Within r²SCAN, Al₂MgSi₂ (I4̄2d) is found to have a unit-cell volume of 416.8 Å³ and a number of formula units Z of 4.

Within r²SCAN, TlAs (Cmcm) is found to have a unit cell volume of 225.0 Å³ and a number of atoms in the cell of 8.

Within GGA-PBEsol, CuHf2As3 (P-4m2) is found to have a unit-cell volume of 105.2 Å³ and a number of atoms in the cell of 6.

AlIn₃SbN₃ (Pmm2) was studied in GGA-PBE, where its volume of the unit cell (Z = 1) equals 148.4 Å³.

Na2Mg2NiAl22Ti2O41 (C2/m) was studied in r²SCAN, where its conventional cell volume (Z = 2) equals 1380 Å³.

FeNiCuKrS₄ (P3̄) was studied in r²SCAN+rVV10, where its cell volume V (80 atoms) equals 1630 Å³.

Nb₂Se₅ (C2/m) was studied in GGA-PBEsol, where its unit cell volume equals 464.4 Å³ and its number of formula units Z equals 2.

Within GGA-PBEsol, Al₅AgMoNb (Pmm2) is found to have a cell volume (8 atoms) of 123.9 Å³.